Task: estimate the r2SCAN+SOC result for V₃CuAg (Cmcm, No. 63).
Answer: unit-cell volume 274.1 Å³ and number of atoms in the cell 20